Simulation summary

NiS4V2 (Fd-3m) was studied in r²SCAN, where its Fermi-level DOS projected onto Ni 3d orbitals (per eV per Ni atom) equals 0.83, its Fermi-level DOS projected onto V 3d orbitals (per eV per V atom) equals 1.94 and its Fermi-level DOS projected onto S 3p orbitals (per eV per S atom) equals 0.17.
Within r²SCAN, CFePdY2 (P4/mmm) is found to have a Fermi-level DOS projected onto Y 4d orbitals (per eV per Y atom) of 0.72, a Fermi-level DOS projected onto Fe 3d orbitals (per eV per Fe atom) of 0.59, a Fermi-level DOS projected onto Pd 4d orbitals (per eV per Pd atom) of 0.16 and a Fermi-level DOS projected onto C 2p orbitals (per eV per C atom) of 0.15.
Within r²SCAN, CaCu2Si (P63/mmc) is found to have a Fermi-level DOS projected onto Ca 3d orbitals (per eV per Ca atom) of 0.36, a Fermi-level DOS projected onto Cu 3d orbitals (per eV per Cu atom) of 0.081 and a Fermi-level DOS projected onto Si 3p orbitals (per eV per Si atom) of 0.32.
Within r²SCAN, AuPd6Sc (P4/mmm) is found to have a Fermi-level DOS projected onto Sc 3d orbitals (per eV per Sc atom) of 0.34, a Fermi-level DOS projected onto Pd 4d orbitals (per eV per Pd atom) of 0.89 and a Fermi-level DOS projected onto Au 5d orbitals (per eV per Au atom) of 0.22.